First-principles data

[r2SCAN meta-GGA] CsPt4Si4 in I4/m: unit cell volume (Z = 2) = 338.8 Å³
[HISS+SOC] CuGeTe in Pmn21: unit cell volume (6 atoms) = 127.9 Å³, volume per atom = 21.32 Å³
[r2SCAN meta-GGA] InSn4Bi in C2/m: cell volume V = 340.6 Å³, number of formula units Z = 2
[r2SCAN meta-GGA] La2NiGeO6 in R-3: conventional cell volume (hexagonal axes) = 351.6 Å³, number of formula units Z = 3, volume per atom = 11.72 Å³
[r2SCAN meta-GGA] WRu4B7 in P-6m2: unit cell volume (Z = 1) = 115.4 Å³, volume per atom = 9.620 Å³
[r²SCAN+rVV10] Bi2Se5 in P-3: conventional cell volume (Z = 3) = 634.8 Å³
[r2SCAN meta-GGA] LiGdSi2N4 in I-4: cell volume = 178.6 Å³, number of formula units Z = 2
[r2SCAN meta-GGA] Zr2PbP in P63/mmc: cell volume V = 174.8 Å³, number of atoms in the cell = 8, volume per atom = 21.85 Å³
[MS-PBEl] WCo in Pmma: unit-cell volume (4 atoms) = 51.00 Å³, volume per atom = 12.75 Å³
[r²SCAN+rVV10] Rb2MgSiS4 in Fddd: unit cell volume = 1788 Å³, number of atoms in the cell = 64
[PBE+D3] antiferroelectric orthorhombic NaNbO3 in Pbcm: unit cell volume (Z = 8) = 476.4 Å³
[HSE06 hybrid DFT] TiIr4Ge3 in I4/mmm: conventional cell volume = 231.1 Å³, number of formula units Z = 2